First-principles data

| Crystal | Symmetry | Theory | Result |
|---|---|---|---|
| FePtAl | Cmcm | r2SCAN meta-GGA | elastic constant (C44) 72.7 GPa; elastic constant (C55) 142 GPa; elastic constant (C66) 89.6 GPa |
| CaYPd2Ga2 | P-3m1, #164 | r2SCAN meta-GGA | elastic constant (C11) 133 GPa; elastic constant (C12) 89.2 GPa; elastic constant (C13) 51.3 GPa; elastic constant (C33) 70.2 GPa; elastic constant (C44) 29.3 GPa; elastic constant (C14) 1.3 GPa |
| Bi4MgO9 | P2/c, #13 | r2SCAN meta-GGA | elastic constant (C44) 39.6 GPa; elastic constant (C55) 53.1 GPa; elastic constant (C66) 41.5 GPa; elastic constant (C15) -18.4 GPa; elastic constant (C25) -9.9 GPa; elastic constant (C35) -20.6 GPa |
| Sc2Ir5InB2 | P4/mbm, #127 | r2SCAN meta-GGA | elastic constant (C11) 352 GPa; elastic constant (C12) 165 GPa; elastic constant (C13) 178 GPa; elastic constant (C33) 349 GPa; elastic constant (C44) 124 GPa; elastic constant (C66) 112 GPa |
| Sr3SnRuO7 | I4mm | r2SCAN meta-GGA | elastic constant (C11) 289 GPa; elastic constant (C12) 61.6 GPa; elastic constant (C13) 91.3 GPa; elastic constant (C33) 263 GPa; elastic constant (C44) 70.3 GPa; elastic constant (C66) 67.8 GPa |
| C12H15N3O | P-1, #2 | r2SCAN+rVV10 | elastic constant (C11) 20.3 GPa; elastic constant (C12) 5.9 GPa; elastic constant (C13) 7.4 GPa; elastic constant (C22) 22.5 GPa; elastic constant (C23) 11.3 GPa; elastic constant (C33) 18.7 GPa |
| V4Ge2CN | P-3m1, #164 | r2SCAN meta-GGA | elastic constant (C11) 277 GPa; elastic constant (C12) 120 GPa; elastic constant (C13) 93.9 GPa; elastic constant (C33) 220 GPa; elastic constant (C44) 131 GPa; elastic constant (C14) -0.9 GPa |
| Nb6FeCo | Pm-3 | r2SCAN meta-GGA | elastic constant (C11) 343 GPa; elastic constant (C12) 97.5 GPa; elastic constant (C44) 56.7 GPa |